{"formula": "lanthanum copper nitride La3CuN3", "sg": "P4/mmm, no. 123", "case": "neutral vacant lanthanum site (6-fold site), 28-atom simulation cell", "xc": "HSE06", "density of states within about 0.4 eV of the Fermi level [states/eV per atom]": 0.129}